Computed values

We ran r2SCAN with HSE06 band edges on Ca vacancy in Ca5Si2O8(CO3) [P21/c] (site 4e at 0.33 0.01 0.13, in the growth that favours it most) (remark: further charges may be stable) and found that its ΔEf(q = -1) with the Fermi energy at the VBM is 4.31 eV and its ΔEf(q = -2) with the Fermi energy at the VBM is 6.09 eV.
We ran r2SCAN with HSE06 band edges on Mg substituting for Sc in monoclinic Sr2ScSbO6 (in the growth that favours it most) and found that its ΔEf(q = +1) with the Fermi energy at the VBM is 0.65 eV and its ΔEf(q = -1) with the Fermi energy at the VBM is 1.71 eV.